Electron carriers in AlK2F5 (P4/mmm) was studied in r2SCAN + SOC, where its peak τ-scaled power factor σS²/τ at room temperature equals 3.4 ×10¹⁰ W/(m K² s), its peak τ-scaled power factor σS²/τ at 600 K equals 9.3 ×10¹⁰ W/(m K² s) and its peak τ-scaled power factor σS²/τ at 900 K equals 17 ×10¹⁰ W/(m K² s).
P-type conduction in wurtzite BP was studied in r2SCAN + SOC, where its peak τ-scaled power factor σS²/τ at room temperature equals 5.4 ×10¹⁰ W/(m K² s), its peak τ-scaled power factor σS²/τ at 600 K equals 15 ×10¹⁰ W/(m K² s) and its peak τ-scaled power factor σS²/τ at 900 K equals 29 ×10¹⁰ W/(m K² s).